DFT results

formula	space group	theory	ρλ figure of merit along the worst transport axis [×10⁻¹⁶ Ω m²]
NbSiSb	P4/nmm	r2SCAN meta-GGA	53.5
MnNiIr2	I4/mmm	r2SCAN meta-GGA	13.6
Li3Zn2Sn4	P6_3/mmc	r2SCAN meta-GGA	49.4
Au2GeTe	R-3m	r2SCAN meta-GGA	10.4
Ba6PdAg2Au	P2_1/c	r2SCAN meta-GGA	60.2
Ba2Mg3In4Ga	P-4m2	r2SCAN meta-GGA	52.8
ZrAgZn17	R3m	r2SCAN meta-GGA	28.9
Y5P4Se	C2/m	r2SCAN meta-GGA	36.7